DFT results

- BaSn₆Bi₂ [#12]: r²SCAN+rVV10 Bi 6s electron count per atom (filled states) 1.8, band center ε_6s − EF of occupied Bi states -10.87 eV, Bi 6p electron count per atom (filled states) 3.3, band center ε_6p − EF of occupied Bi states -2.49 eV
- CrRh₂ [#139]: DFT-r2SCAN Cr 3d electron count per atom (filled states) 4.9, band center ε_3d − EF of occupied Cr states -2.06 eV, Rh 4d electron count per atom (filled states) 8.2, band center ε_4d − EF of occupied Rh states -2.85 eV
- BiMnVO₅ [#2]: r²SCAN+U V 3d electron count per atom (filled states) 2.9, DOS-weighted average of E − E_VBM over occupied V 3d states -5.09 eV, O 2p electron count per atom (filled states) 4.9, DOS-weighted average of E − E_VBM over occupied O 2p states -4.24 eV
- ScZrAs₂ [#141]: DFT-r2SCAN Sc 3d electron count per atom (filled states) 1.9, band center ε_3d − EF of occupied Sc states -3.08 eV, Zr 4d electron count per atom (filled states) 3.0, As 4s electron count per atom (filled states) 1.5, band center ε_4s − EF of occupied As states -11.61 eV, As 4p electron count per atom (filled states) 3.9
- Mn5(SO4)(OH)8 [P-1]: r²SCAN+U Mn 3d electron count per atom (filled states) 5.2, DOS-weighted average of E − E_VBM over occupied Mn 3d states -2.57 eV, H 1s electron count per atom (filled states) 0.3, DOS-weighted average of E − E_VBM over occupied H 1s states -7.29 eV, S 3p electron count per atom (filled states) 1.2, DOS-weighted average of E − E_VBM over occupied S 3p states -8.20 eV
- Mo2Rh2Pt5 [C2/m]: DFT-r2SCAN Mo 4d electron count per atom (filled states) 5.1, band center ε_4d − EF of occupied Mo states -3.17 eV, Rh 4d electron count per atom (filled states) 8.2, band center ε_4d − EF of occupied Rh states -2.78 eV, Pt 5d electron count per atom (filled states) 8.8, band center ε_5d − EF of occupied Pt states -3.94 eV
- EuCu(CO₃)₂ [#15]: r²SCAN+U Eu 5d electron count per atom (filled states) 1.0, band center ε_5d − EF of occupied Eu states -5.73 eV, Eu 4f electron count per atom (filled states) 6.5, band center ε_4f − EF of occupied Eu states -0.79 eV, Cu 3d electron count per atom (filled states) 9.6, band center ε_3d − EF of occupied Cu states -2.74 eV
- Ti₄AlBi₂ [#140]: DFT-r2SCAN Ti 3d electron count per atom (filled states) 2.9, band center ε_3d − EF of occupied Ti states -1.58 eV, Al 3p electron count per atom (filled states) 2.6, band center ε_3p − EF of occupied Al states -2.89 eV, Bi 6s electron count per atom (filled states) 1.7, band center ε_6s − EF of occupied Bi states -11.44 eV
- Na₂PdIn₂O₆ [#12]: DFT-r2SCAN Pd 4d electron count per atom (filled states) 7.9, DOS-weighted average of E − E_VBM over occupied Pd 4d states -3.20 eV, In 5s electron count per atom (filled states) 0.6, DOS-weighted average of E − E_VBM over occupied In 5s states -4.37 eV, In 5p electron count per atom (filled states) 0.7, DOS-weighted average of E − E_VBM over occupied In 5p states -3.01 eV
- NiAu₃Zn₆ [#11]: DFT-r2SCAN Ni 3d electron count per atom (filled states) 9.1, band center ε_3d − EF of occupied Ni states -1.56 eV, Au 5d electron count per atom (filled states) 9.8, band center ε_5d − EF of occupied Au states -5.26 eV, Zn 3d electron count per atom (filled states) 10, band center ε_3d − EF of occupied Zn states -7.83 eV
- Ca₂MgIn₆ [#191]: DFT-r2SCAN In 5s electron count per atom (filled states) 1.2, band center ε_5s − EF of occupied In states -5.74 eV, In 5p electron count per atom (filled states) 2.4, band center ε_5p − EF of occupied In states -2.90 eV
- TlInGa₂Br₈ [#119]: r²SCAN+rVV10 Ga 4s electron count per atom (filled states) 0.9, DOS-weighted average of E − E_VBM over occupied Ga 4s states -7.76 eV, Ga 4p electron count per atom (filled states) 1.6, Br 4p electron count per atom (filled states) 5.3, DOS-weighted average of E − E_VBM over occupied Br 4p states -2.03 eV
- HfCo₄Au [#216]: DFT-r2SCAN Hf 5d electron count per atom (filled states) 3.3, band center ε_5d − EF of occupied Hf states -2.96 eV, Co 3d electron count per atom (filled states) 7.7, band center ε_3d − EF of occupied Co states -2.80 eV, Au 5d electron count per atom (filled states) 9.6, band center ε_5d − EF of occupied Au states -5.34 eV
- CsMnN2 [Cmce]: DFT-r2SCAN Cs 5p electron count per atom (filled states) 5.9, band center ε_5p − EF of occupied Cs states -8.97 eV, Mn 3d electron count per atom (filled states) 5.2, band center ε_3d − EF of occupied Mn states -3.74 eV, N 2p electron count per atom (filled states) 4.1, band center ε_2p − EF of occupied N states -3.80 eV
- CrPd5 [P-62m]: DFT-r2SCAN Cr 3d electron count per atom (filled states) 4.7, band center ε_3d − EF of occupied Cr states -1.81 eV, Pd 4d electron count per atom (filled states) 9.3, band center ε_4d − EF of occupied Pd states -2.66 eV
- SrPt₂Si₂ [#129]: DFT-r2SCAN Pt 5d electron count per atom (filled states) 9.0, band center ε_5d − EF of occupied Pt states -4.14 eV, Si 3p electron count per atom (filled states) 3.0, band center ε_3p − EF of occupied Si states -3.80 eV
- YCuGeSe₃ [#63]: DFT-r2SCAN Y 4d electron count per atom (filled states) 1.9, Cu 3d electron count per atom (filled states) 9.6, DOS-weighted average of E − E_VBM over occupied Cu 3d states -2.72 eV, Ge 4s electron count per atom (filled states) 1.9, DOS-weighted average of E − E_VBM over occupied Ge 4s states -7.37 eV, Ge 4p electron count per atom (filled states) 1.8
- TaNbSe₄ [#187]: r²SCAN+rVV10 Ta 5d electron count per atom (filled states) 3.8, Nb 4d electron count per atom (filled states) 4.0, Se 4p electron count per atom (filled states) 4.3, band center ε_4p − EF of occupied Se states -3.06 eV
- Sc5RuIn2 [Pbam]: DFT-r2SCAN In 5p electron count per atom (filled states) 2.7, band center ε_5p − EF of occupied In states -2.08 eV
- CeIn₂GaI₆ [#146]: r²SCAN+U Ce 5d electron count per atom (filled states) 1.7, Ce 4f electron count per atom (filled states) 1.2, DOS-weighted average of E − E_VBM over occupied Ce 4f states -0.40 eV, In 5s electron count per atom (filled states) 2.0, DOS-weighted average of E − E_VBM over occupied In 5s states -2.69 eV, In 5p electron count per atom (filled states) 0.9
- HfTi3C2Sb2 [P3m1]: DFT-r2SCAN Hf 5d electron count per atom (filled states) 3.1, Ti 3d electron count per atom (filled states) 2.9, band center ε_3d − EF of occupied Ti states -2.52 eV, C 2p electron count per atom (filled states) 3.4, band center ε_2p − EF of occupied C states -3.62 eV, Sb 5s electron count per atom (filled states) 1.6
- C₂₈H₂₈Br₂N₂O₁₂ [#2]: r²SCAN+rVV10 N 2p electron count per atom (filled states) 3.4, DOS-weighted average of E − E_VBM over occupied N 2p states -6.55 eV, Br 4p electron count per atom (filled states) 5.0, DOS-weighted average of E − E_VBM over occupied Br 4p states -1.83 eV
- C₁₅H₁₂BrClN₂O₃ [#9]: r²SCAN+rVV10 C 2p electron count per atom (filled states) 2.6, DOS-weighted average of E − E_VBM over occupied C 2p states -5.11 eV, H 1s electron count per atom (filled states) 0.6, DOS-weighted average of E − E_VBM over occupied H 1s states -6.07 eV, O 2p electron count per atom (filled states) 4.5, DOS-weighted average of E − E_VBM over occupied O 2p states -4.27 eV
- Zr₅GaSi₃ [#193]: DFT-r2SCAN Zr 4d electron count per atom (filled states) 3.2, band center ε_4d − EF of occupied Zr states -1.82 eV, Ga 4s electron count per atom (filled states) 1.1, band center ε_4s − EF of occupied Ga states -6.62 eV, Ga 4p electron count per atom (filled states) 2.1, band center ε_4p − EF of occupied Ga states -2.82 eV
- BiCuP₂Se₆ [#148]: r²SCAN+rVV10 Bi 6s electron count per atom (filled states) 2.0, DOS-weighted average of E − E_VBM over occupied Bi 6s states -10.44 eV, Bi 6p electron count per atom (filled states) 2.3, Cu 3d electron count per atom (filled states) 9.8, DOS-weighted average of E − E_VBM over occupied Cu 3d states -1.58 eV, P 3p electron count per atom (filled states) 3.0
- RhPt₂Bi₄ [#12]: DFT-r2SCAN Bi 6p electron count per atom (filled states) 3.1, band center ε_6p − EF of occupied Bi states -3.39 eV
- InCSO3F3 [P-1]: r²SCAN+rVV10 In 5s electron count per atom (filled states) 1.9, DOS-weighted average of E − E_VBM over occupied In 5s states -0.90 eV, In 5p electron count per atom (filled states) 0.5, DOS-weighted average of E − E_VBM over occupied In 5p states -3.94 eV, C 2p electron count per atom (filled states) 1.5, DOS-weighted average of E − E_VBM over occupied C 2p states -9.07 eV
- Rb₂Ag₂ZrS₄ [#21]: r²SCAN+rVV10 Rb 4p electron count per atom (filled states) 6.0, DOS-weighted average of E − E_VBM over occupied Rb 4p states -10.74 eV, Ag 4d electron count per atom (filled states) 9.8, DOS-weighted average of E − E_VBM over occupied Ag 4d states -3.43 eV, Zr 4d electron count per atom (filled states) 2.9, S 3p electron count per atom (filled states) 4.9
- Y₅Ag [#12]: DFT-r2SCAN Y 4d electron count per atom (filled states) 2.1, band center ε_4d − EF of occupied Y states -1.00 eV, Ag 4d electron count per atom (filled states) 9.7, band center ε_4d − EF of occupied Ag states -5.15 eV
- OsBr₃Cl [#9]: r²SCAN+rVV10 Os 5d electron count per atom (filled states) 6.3, DOS-weighted average of E − E_VBM over occupied Os 5d states -3.28 eV, Br 4p electron count per atom (filled states) 5.2, DOS-weighted average of E − E_VBM over occupied Br 4p states -3.24 eV, Cl 3p electron count per atom (filled states) 5.3, DOS-weighted average of E − E_VBM over occupied Cl 3p states -3.43 eV
- PbIBr [#62]: r²SCAN+rVV10 Pb 6s electron count per atom (filled states) 2.0, DOS-weighted average of E − E_VBM over occupied Pb 6s states -6.88 eV, Pb 6p electron count per atom (filled states) 1.5, I 5p electron count per atom (filled states) 5.3, DOS-weighted average of E − E_VBM over occupied I 5p states -1.19 eV, Br 4p electron count per atom (filled states) 5.4
- KMoO(PO₄)Cl [#129]: r²SCAN+U O 2p electron count per atom (filled states) 4.9, DOS-weighted average of E − E_VBM over occupied O 2p states -4.01 eV, Cl 3p electron count per atom (filled states) 5.6, DOS-weighted average of E − E_VBM over occupied Cl 3p states -1.67 eV